Crystal  Space group  Functional  Result
MgRh6Ga5  Immm  r²SCAN  resistivity–mean free path product along the worst axis 25.4 ×10⁻¹⁶ Ω m²
Y2Mo4Al3C3 i-MAX phase  -  r²SCAN  average Bader charge of Y 1.63 e; average Bader charge of Mo 0.48 e; average Bader charge of Al -0.16 e; average Bader charge of C -1.57 e